DFT results

r2SCAN run on monoclinic MgV8O9 [C2/m, No. 12] finished: mass density = 5.41 g/cm^3, cohesive energy (E_coh) = 5.88 eV per atom
r2SCAN run on monoclinic Nb3SbS6 [Cm, No. 8] finished: mass density = 4.83 g/cm^3, cohesive energy (E_coh) = 5.03 eV per atom
r2SCAN run on LiP5 [Amm2] finished: mass density = 1.93 g/cm^3, cohesive energy (E_coh) = 3.26 eV per atom, density of states at the Fermi level = 0.044 per eV per atom
PBEsol run on hexagonal NaHg3 [P63/mmc, No. 194] finished: mass density = 11.25 g/cm^3, density of states at the Fermi level = 0.28 per eV per atom